{"compound": "monoclinic CsKWO2F4", "space_group": "Cm, monoclinic", "system": "+1.5% equibiaxial strain in (001)", "method": "DFT-r2SCAN", "largest O–ligand distance in the first coordination shell [Å]": 1.802, "strain perpendicular to the (001) plane [%]": -0.609}
{"compound": "Sn3GeO8", "space_group": "Immm", "system": "-1.6% biaxial strain in the (001) plane", "method": "DFT-HSE06", "largest O–ligand distance in the first coordination shell [Å]": 2.080, "strain perpendicular to the (001) plane [%]": 0.535}